Simulation summary

LaRh₂In intermetallic (No. 123) was studied in r²SCAN, where its energy above the convex hull equals 88 meV atom⁻¹, its E_coh per atom equals 4.95 eV/atom, its density of states at the Fermi energy equals 0.23 per eV per atom, its Sommerfeld constant without mass enhancement equals 2.12 mJ/(mol K²) and its ρ equals 9.83 g/cm³.
NiAu₅Ga₄ intermetallic (No. 12) was studied in r²SCAN, where its energy above the convex hull equals 30 meV atom⁻¹, its E_coh per atom equals 3.51 eV/atom, its density of states at the Fermi energy equals 0.35 per eV per atom, its Sommerfeld constant without mass enhancement equals 8.2 mJ/(mol K²), its ρ equals 12.6 g/cm³ and its energy of formation including the spin-orbit interaction equals -0.200 eV/atom.
Within r²SCAN, ScCoAl (Pnma) is found to have an energy above the convex hull of 55 meV atom⁻¹, an E_coh per atom of 4.54 eV/atom, a density of states at the Fermi energy of 0.48 per eV per atom, a Sommerfeld constant without mass enhancement of 3.39 mJ/(mol K²) and a ρ of 4.64 g/cm³.
Within r²SCAN, HfTi₂Zn₉ intermetallic (No. 166) is found to have an energy above the convex hull of 33 meV atom⁻¹, an E_coh per atom of 2.62 eV/atom, a density of states at the Fermi energy of 0.37 per eV per atom, a Sommerfeld constant without mass enhancement of 10.6 mJ/(mol K²), a ρ of 8.00 g/cm³ and an energy of formation including the spin-orbit interaction of -0.207 eV/atom.
Ba₂SrCaAu intermetallic (No. 123) was studied in r²SCAN, where its energy above the convex hull equals 47 meV atom⁻¹, its E_coh per atom equals 2.61 eV/atom, its density of states at the Fermi energy equals 0.72 per eV per atom, its Sommerfeld constant without mass enhancement equals 8.45 mJ/(mol K²), its ρ equals 3.99 g/cm³ and its energy of formation including the spin-orbit interaction equals -0.335 eV/atom.
V₂Mn₃Ga₃ intermetallic (No. 71) was studied in r²SCAN, where its energy above the convex hull equals 32 meV atom⁻¹, its E_coh per atom equals 3.72 eV/atom, its density of states at the Fermi energy equals 0.32 per eV per atom, its Sommerfeld constant without mass enhancement equals 6.00 mJ/(mol K²) and its ρ equals 7.01 g/cm³.
silver nickel telluride (AgNiTe) (No. 129) was studied in r²SCAN, where its energy above the convex hull equals 111 meV atom⁻¹, its E_coh per atom equals 3.28 eV/atom, its density of states at the Fermi energy equals 0.52 per eV per atom, its Sommerfeld constant without mass enhancement equals 3.69 mJ/(mol K²), its ρ equals 8.74 g/cm³ and its energy of formation including the spin-orbit interaction equals -0.012 eV/atom.
Within r²SCAN, Y₃CoAg₂ intermetallic (No. 65) is found to have an energy above the convex hull of 14 meV atom⁻¹, an E_coh per atom of 4.04 eV/atom, a density of states at the Fermi energy of 0.61 per eV per atom, a Sommerfeld constant without mass enhancement of 8.70 mJ/(mol K²) and a ρ of 6.67 g/cm³.
Within r²SCAN, HoHg2 (P6/mmm) is found to have an energy above the convex hull of 17 meV atom⁻¹, a density of states at the Fermi energy of 0.50 per eV per atom, a Sommerfeld constant without mass enhancement of 3.57 mJ/(mol K²), a ρ of 13.42 g/cm³, a net moment of the non-4f electrons of 0.20 μB per formula unit and an energy of formation including the spin-orbit interaction of -0.508 eV/atom.
strontium cobalt germanide (SrCoGe) (No. 129) was studied in r2SCAN+rVV10, where its energy above the convex hull equals 136 meV atom⁻¹, its E_coh per atom equals 4.02 eV/atom, its density of states at the Fermi energy equals 0.55 per eV per atom, its Sommerfeld constant without mass enhancement equals 3.90 mJ/(mol K²) and its ρ equals 5.06 g/cm³.
URhPO (P4/nmm) was studied in r²SCAN, where its energy above the convex hull equals 1 meV atom⁻¹, its E_coh per atom equals 6.32 eV/atom, its density of states at the Fermi energy equals 0.49 per eV per atom, its Sommerfeld constant without mass enhancement equals 4.64 mJ/(mol K²), its ρ equals 10.45 g/cm³ and its energy of formation including the spin-orbit interaction equals -2.033 eV/atom.
Within r²SCAN, Ta4MoFe3 (Pmmm) is found to have an energy above the convex hull of 60 meV atom⁻¹, an E_coh per atom of 6.49 eV/atom, a density of states at the Fermi energy of 0.66 per eV per atom, a Sommerfeld constant without mass enhancement of 12.40 mJ/(mol K²), a ρ of 13.72 g/cm³ and an energy of formation including the spin-orbit interaction of -0.072 eV/atom.
Within r2SCAN+rVV10, W₂MoTe₂Se₂S₂ (No. 156) is found to have an energy above the convex hull of 70 meV atom⁻¹, an E_coh per atom of 4.92 eV/atom, a density of states at the Fermi energy of 0.03 per eV per atom, a Sommerfeld constant without mass enhancement of 0.72 mJ/(mol K²), a ρ of 7.93 g/cm³ and an energy of formation including the spin-orbit interaction of -0.522 eV/atom.
Within r2SCAN+rVV10, cobalt platinum telluride (CoPtTe₄) (No. 12) is found to have an energy above the convex hull of 9 meV atom⁻¹, an E_coh per atom of 3.83 eV/atom, a density of states at the Fermi energy of 0.28 per eV per atom, a Sommerfeld constant without mass enhancement of 3.90 mJ/(mol K²), a ρ of 8.90 g/cm³ and an energy of formation including the spin-orbit interaction of -0.296 eV/atom.
HfPdGa intermetallic (No. 189) was studied in r²SCAN, where its energy above the convex hull equals 13 meV atom⁻¹, its E_coh per atom equals 5.18 eV/atom, its density of states at the Fermi energy equals 0.25 per eV per atom, its Sommerfeld constant without mass enhancement equals 1.80 mJ/(mol K²), its ρ equals 11.5 g/cm³ and its energy of formation including the spin-orbit interaction equals -0.741 eV/atom.
MnFe₂Co₃ intermetallic (No. 123) was studied in r²SCAN, where its energy above the convex hull equals 2 meV atom⁻¹, its E_coh per atom equals 4.68 eV/atom, its density of states at the Fermi energy equals 0.15 per eV per atom, its Sommerfeld constant without mass enhancement equals 2.04 mJ/(mol K²) and its ρ equals 8.25 g/cm³.
La4GeAs2Te (P2/m) was studied in r2SCAN+rVV10, where its energy above the convex hull equals 28 meV atom⁻¹, its E_coh per atom equals 5.34 eV/atom, its density of states at the Fermi energy equals 0.15 per eV per atom, its Sommerfeld constant without mass enhancement equals 2.88 mJ/(mol K²), its ρ equals 6.11 g/cm³ and its energy of formation including the spin-orbit interaction equals -1.643 eV/atom.
TbAu₃Al₇ intermetallic (No. 167) was studied in r²SCAN (remark: 4f levels left out), where its energy above the convex hull equals 0.0 meV atom⁻¹, its density of states at the Fermi energy equals 0.18 per eV per atom, its Sommerfeld constant without mass enhancement equals 4.6 mJ/(mol K²), its ρ equals 7.94 g/cm³ and its energy of formation including the spin-orbit interaction equals -0.570 eV/atom.
ordered NiGa₀.₂₅Al₀.₇₅ (No. 146) was studied in r²SCAN, where its energy above the convex hull equals 27 meV atom⁻¹, its E_coh per atom equals 4.61 eV/atom, its density of states at the Fermi energy equals 0.29 per eV per atom, its Sommerfeld constant without mass enhancement equals 1.38 mJ/(mol K²) and its ρ equals 6.65 g/cm³.
UFe₂Ni intermetallic (No. 123) was studied in r²SCAN, where its energy above the convex hull equals 159 meV atom⁻¹, its E_coh per atom equals 4.85 eV/atom, its density of states at the Fermi energy equals 0.83 per eV per atom, its Sommerfeld constant without mass enhancement equals 7.84 mJ/(mol K²), its ρ equals 12.46 g/cm³ and its energy of formation including the spin-orbit interaction equals -0.035 eV/atom.
Within r²SCAN, Fe2NiRh5 (I4/mmm) is found to have an energy above the convex hull of 42 meV atom⁻¹, an E_coh per atom of 5.23 eV/atom, a density of states at the Fermi energy of 0.97 per eV per atom, a Sommerfeld constant without mass enhancement of 18.24 mJ/(mol K²) and a ρ of 10.79 g/cm³.
Within r²SCAN, MgAg3Zn4 (Immm) is found to have an energy above the convex hull of 35 meV atom⁻¹, an E_coh per atom of 2.09 eV/atom, a density of states at the Fermi energy of 0.25 per eV per atom, a Sommerfeld constant without mass enhancement of 4.80 mJ/(mol K²) and a ρ of 8.03 g/cm³.
Y8Sb4AsSe3 (R-3m) was studied in r2SCAN+rVV10, where its energy above the convex hull equals 16 meV atom⁻¹, its E_coh per atom equals 5.28 eV/atom, its density of states at the Fermi energy equals 0.33 per eV per atom, its Sommerfeld constant without mass enhancement equals 12.5 mJ/(mol K²), its ρ equals 5.88 g/cm³ and its energy of formation including the spin-orbit interaction equals -1.713 eV/atom.
Within r2SCAN+rVV10, La3Pd3Sb4 (I-43d) is found to have an energy above the convex hull of 36 meV atom⁻¹, an E_coh per atom of 4.85 eV/atom, a density of states at the Fermi energy of 0.72 per eV per atom, a Sommerfeld constant without mass enhancement of 17.1 mJ/(mol K²), a ρ of 8.14 g/cm³ and an energy of formation including the spin-orbit interaction of -1.129 eV/atom.